r2SCAN+rVV10 run on Ti6AuGa (Pm-3) (remark: the magnetic order is undecided) finished: total magnetic moment = 0.00 μB/formula unit
DFT (LDA) run on HfVSi4C6 (Cm) (remark: another spin order may be lower) finished: total magnetic moment per formula unit = 0.79 μB
TPSS run on Fe2IrPt3Ni2 (Pmmm) (remark: another spin order may be lower) finished: total magnetic moment = 9.77 μB per formula unit
DFT-r2SCAN run on SrHg (Pm-3m) finished: net magnetic moment = 0.00 μB/formula unit
PBE+U run on RbK2FeO3 (C2/m) finished: net magnetic moment = 0.00 μB per formula unit
DFT-r2SCAN run on cubic Laves phase HfCo2 finished: net moment per formula unit = 2.03 μB
r2SCAN+U run on LiYNiF6 (P4_2nm) (remark: the magnetic order is undecided) finished: total spin moment = 2.00 μB per formula unit
DFT-r2SCAN run on NpB12H12 (P1) finished: total magnetic moment per formula unit = 5.0 μB